Calculated properties

LaCr₄Se₈ (lanthanum chromium selenide) in R3̄m, #166, at 600 K | r2SCAN meta-GGA | frequency ω at which the normalized cumulative κL of 100 nm grains reaches 50% 44 cm⁻¹ | frequency ω at which the normalized cumulative κL of 100 nm grains reaches 90% 99 cm⁻¹
Sr2VO4Cl in Pbcm, at 600 K | r2SCAN meta-GGA | frequency ω at which the normalized cumulative κL of 100 nm grains reaches 50% 62 cm⁻¹ | frequency ω at which the normalized cumulative κL of 100 nm grains reaches 90% 338 cm⁻¹
SrP₂ (strontium phosphide) in P2₁/c, #14, at 300 K | r2SCAN meta-GGA | frequency ω at which the normalized cumulative κL of 100 nm grains reaches 50% 47 cm⁻¹ | frequency ω at which the normalized cumulative κL of 100 nm grains reaches 90% 114 cm⁻¹
BiCuO₃ (bismuth copper oxide) in P2₁/c, #14, at 600 K | r2SCAN meta-GGA | frequency ω at which the normalized cumulative κL of 100 nm grains reaches 50% 46 cm⁻¹ | frequency ω at which the normalized cumulative κL of 100 nm grains reaches 90% 236 cm⁻¹
Mo₂O₃ (molybdenum oxide) in R3̄c, #167, at 600 K | r²SCAN+U | frequency ω at which the normalized cumulative κL of 100 nm grains reaches 50% 98 cm⁻¹ | frequency ω at which the normalized cumulative κL of 100 nm grains reaches 90% 217 cm⁻¹
AcCl3 in P63/m, at 300 K | r²SCAN+rVV10 | frequency ω at which the normalized cumulative κL of 100 nm grains reaches 50% 46 cm⁻¹ | frequency ω at which the normalized cumulative κL of 100 nm grains reaches 90% 135 cm⁻¹
Sb₂S₃ in C2/m, #12, at 300 K | r²SCAN+rVV10 | frequency ω at which the normalized cumulative κL of 100 nm grains reaches 50% 44 cm⁻¹ | frequency ω at which the normalized cumulative κL of 100 nm grains reaches 90% 117 cm⁻¹
NiV₂Te₂O₁₀ in P1̄, #2, at 300 K | r²SCAN+U | frequency ω at which the normalized cumulative κL of 100 nm grains reaches 50% 76 cm⁻¹ | frequency ω at which the normalized cumulative κL of 100 nm grains reaches 90% 305 cm⁻¹
CaGa₂P₂ (calcium gallium phosphide) in P6₃/mmc, #194, at 600 K | r2SCAN meta-GGA | frequency ω at which the normalized cumulative κL of 100 nm grains reaches 50% 92 cm⁻¹ | frequency ω at which the normalized cumulative κL of 100 nm grains reaches 90% 189 cm⁻¹
YWN3 in Cmcm, at 300 K | r2SCAN meta-GGA | frequency ω at which the normalized cumulative κL of 100 nm grains reaches 50% 103 cm⁻¹ | frequency ω at which the normalized cumulative κL of 100 nm grains reaches 90% 298 cm⁻¹
ZnCr2Se4 in Fd-3m, at 600 K | r2SCAN meta-GGA | frequency ω at which the normalized cumulative κL of 100 nm grains reaches 50% 61 cm⁻¹ | frequency ω at which the normalized cumulative κL of 100 nm grains reaches 90% 136 cm⁻¹
Er₃BeCrS₇ (erbium beryllium chromium sulfide) in P6₃, #173, at 300 K | r2SCAN meta-GGA | frequency ω at which the normalized cumulative κL of 100 nm grains reaches 50% 44 cm⁻¹ | frequency ω at which the normalized cumulative κL of 100 nm grains reaches 90% 199 cm⁻¹
LuMoO₄ (lutetium molybdenum oxide) in C2/c, #15, at 300 K | r²SCAN+U | frequency ω at which the normalized cumulative κL of 100 nm grains reaches 50% 81 cm⁻¹ | frequency ω at which the normalized cumulative κL of 100 nm grains reaches 90% 351 cm⁻¹
CrAsSe₄ in C2/m, #12, at 600 K | r²SCAN+rVV10 | frequency ω at which the normalized cumulative κL of 100 nm grains reaches 50% 62 cm⁻¹ | frequency ω at which the normalized cumulative κL of 100 nm grains reaches 90% 122 cm⁻¹
K2AgAuTe2 in P-6m2, at 300 K | r²SCAN+rVV10 | frequency ω at which the normalized cumulative κL of 100 nm grains reaches 50% 36 cm⁻¹ | frequency ω at which the normalized cumulative κL of 100 nm grains reaches 90% 87 cm⁻¹
TbBi₂O₄Br in P4/mmm, #123, at 300 K | r2SCAN meta-GGA | frequency ω at which the normalized cumulative κL of 100 nm grains reaches 50% 70 cm⁻¹ | frequency ω at which the normalized cumulative κL of 100 nm grains reaches 90% 317 cm⁻¹
BiAlCrO₆ (bismuth aluminum chromium oxide) in P4₂nm, #102, at 300 K | r2SCAN meta-GGA | frequency ω at which the normalized cumulative κL of 100 nm grains reaches 50% 95 cm⁻¹ | frequency ω at which the normalized cumulative κL of 100 nm grains reaches 90% 293 cm⁻¹
CuMg₂V₂O₈ (copper magnesium vanadium oxide) in P2₁/c, #14, at 600 K | r2SCAN meta-GGA | frequency ω at which the normalized cumulative κL of 100 nm grains reaches 50% 83 cm⁻¹ | frequency ω at which the normalized cumulative κL of 100 nm grains reaches 90% 287 cm⁻¹
CsGdS₂ (cesium gadolinium sulfide) in R3̄m, #166, at 300 K | r²SCAN+rVV10 | frequency ω at which the normalized cumulative κL of 100 nm grains reaches 50% 58 cm⁻¹ | frequency ω at which the normalized cumulative κL of 100 nm grains reaches 90% 115 cm⁻¹
V2OF4 in C2/c, at 300 K | r²SCAN+U | frequency ω at which the normalized cumulative κL of 100 nm grains reaches 50% 87 cm⁻¹ | frequency ω at which the normalized cumulative κL of 100 nm grains reaches 90% 259 cm⁻¹
Sr2InGaO5 in Cmc21, at 600 K | r2SCAN meta-GGA | frequency ω at which the normalized cumulative κL of 100 nm grains reaches 50% 83 cm⁻¹ | frequency ω at which the normalized cumulative κL of 100 nm grains reaches 90% 213 cm⁻¹
Mn₃PSe₈ in R3̄m, #166, at 600 K | r²SCAN+rVV10 | frequency ω at which the normalized cumulative κL of 100 nm grains reaches 50% 63 cm⁻¹ | frequency ω at which the normalized cumulative κL of 100 nm grains reaches 90% 120 cm⁻¹
GeSi in P6̄m2, #187, at 300 K | r2SCAN meta-GGA | frequency ω at which the normalized cumulative κL of 100 nm grains reaches 50% 108 cm⁻¹ | frequency ω at which the normalized cumulative κL of 100 nm grains reaches 90% 193 cm⁻¹
Be₅Te₃Se₂ in I4̄m2, #119, at 600 K | r2SCAN meta-GGA | frequency ω at which the normalized cumulative κL of 100 nm grains reaches 50% 93 cm⁻¹ | frequency ω at which the normalized cumulative κL of 100 nm grains reaches 90% 147 cm⁻¹